compound; symmetry; method; ω_log [meV]; r2SCAN London penetration depth λL in the clean limit [nm]; clean-limit coherence length (r2SCAN) [nm]; r2SCAN product λ⟨ω²⟩ of EPC constant and mean square phonon frequency [meV²]
PtMgGe; Pnma, #62; r2SCAN; 9.4; 47; 904; 107